Simulation summary

## AgTi$_2$ (I4/mmm)
LDA results
cell volume: 96.07 Å³
number of atoms in the cell: 6

## stumpflite (PtSb)
GGA-PBE results
cell volume: 85.60 Å³
number of formula units Z: 2
volume per atom: 21.40 Å³

## Zn$_3$CdO$_4$ (P$\bar{4}$m2)
MACE-MPA-0 (machine-learned potential) results
cell volume: 107.6 Å³
number of formula units Z: 1
volume per atom: 13.45 Å³

## ZnMg$_5$SSe$_2$Te$_3$ (Pm)
GGA-PBEsol results
cell volume (Z = 1): 335.4 Å³